First-principles data

tetragonal Ca2LaGeN [#123] | r2SCAN meta-GGA | per-atom electron population of the occupied Ge(4p) states 3.8 | occupied Ge 4p band centre relative to E_F -1.38 eV | per-atom electron population of the occupied N(2p) states 4.5 | occupied N 2p band centre relative to E_F -2.64 eV
tetragonal ScTi2Ir9 intermetallic [#123] | r2SCAN meta-GGA | per-atom electron population of the occupied Sc(3d) states 2.0 | occupied Sc 3d band centre relative to E_F -2.69 eV | per-atom electron population of the occupied Ti(3d) states 2.8 | occupied Ti 3d band centre relative to E_F -2.59 eV | per-atom electron population of the occupied Ir(5d) states 7.9 | occupied Ir 5d band centre relative to E_F -3.17 eV
trigonal strontium palladium tin arsenide Sr3Pd4Sn2As2 [#164] | r2SCAN meta-GGA | per-atom electron population of the occupied Pd(4d) states 9.5 | occupied Pd 4d band centre relative to E_F -3.01 eV | per-atom electron population of the occupied Sn(5s) states 1.5 | occupied Sn 5s band centre relative to E_F -7.39 eV | per-atom electron population of the occupied Sn(5p) states 2.7 | occupied Sn 5p band centre relative to E_F -2.82 eV
tetragonal FePd9Sn2 intermetallic [#123] | r2SCAN meta-GGA | per-atom electron population of the occupied Sn(5p) states 2.4 | occupied Sn 5p band centre relative to E_F -4.27 eV
YbPd [Pm-3m] | r2SCAN meta-GGA | per-atom electron population of the occupied Yb(5d) states 1.7 | occupied Yb 5d band centre relative to E_F -2.56 eV | per-atom electron population of the occupied Yb(4f) states 13.6 | occupied Yb 4f band centre relative to E_F -0.65 eV | per-atom electron population of the occupied Pd(4d) states 9.3 | occupied Pd 4d band centre relative to E_F -3.13 eV
tetragonal Zr5SbP2 [#140] | r2SCAN meta-GGA | per-atom electron population of the occupied Zr(4d) states 3.2 | occupied Zr 4d band centre relative to E_F -1.97 eV | per-atom electron population of the occupied Sb(5s) states 1.4 | occupied Sb 5s band centre relative to E_F -10.29 eV | per-atom electron population of the occupied Sb(5p) states 3.6 | occupied Sb 5p band centre relative to E_F -3.60 eV
orthorhombic MgZr3Al intermetallic [#63] | r2SCAN meta-GGA | per-atom electron population of the occupied Zr(4d) states 3.2 | occupied Zr 4d band centre relative to E_F -1.40 eV | per-atom electron population of the occupied Al(3p) states 2.5 | occupied Al 3p band centre relative to E_F -2.25 eV
CaCo2C2 [I4/mmm] | r2SCAN meta-GGA | per-atom electron population of the occupied Co(3d) states 7.7 | occupied Co 3d band centre relative to E_F -2.93 eV | per-atom electron population of the occupied C(2p) states 3.5 | occupied C 2p band centre relative to E_F -4.69 eV
hexagonal Mg3Cu2AgIn3 intermetallic [#189] | r2SCAN meta-GGA | per-atom electron population of the occupied Cu(3d) states 9.8 | occupied Cu 3d band centre relative to E_F -3.17 eV | per-atom electron population of the occupied Ag(4d) states 9.8 | occupied Ag 4d band centre relative to E_F -5.82 eV | per-atom electron population of the occupied In(5s) states 1.5 | occupied In 5s band centre relative to E_F -5.61 eV
GaAl4 [I4/mmm] | r2SCAN meta-GGA | per-atom electron population of the occupied Ga(4s) states 1.2 | occupied Ga 4s band centre relative to E_F -5.67 eV | per-atom electron population of the occupied Ga(4p) states 2.0 | occupied Ga 4p band centre relative to E_F -4.49 eV | per-atom electron population of the occupied Al(3p) states 2.0 | occupied Al 3p band centre relative to E_F -4.60 eV
Ba2Ir3ZnSn4 [P-4m2] | r2SCAN meta-GGA | per-atom electron population of the occupied Ba(5p) states 6.0 | occupied Ba 5p band centre relative to E_F -13.29 eV | per-atom electron population of the occupied Ir(5d) states 8.3 | occupied Ir 5d band centre relative to E_F -2.18 eV | per-atom electron population of the occupied Zn(3d) states 10 | occupied Zn 3d band centre relative to E_F -7.63 eV
tetragonal SrRhPdSnSb [#129] | r2SCAN meta-GGA | per-atom electron population of the occupied Sn(5p) states 2.8 | occupied Sn 5p band centre relative to E_F -2.95 eV | per-atom electron population of the occupied Sb(5s) states 1.6 | occupied Sb 5s band centre relative to E_F -9.85 eV | per-atom electron population of the occupied Sb(5p) states 3.7 | occupied Sb 5p band centre relative to E_F -3.24 eV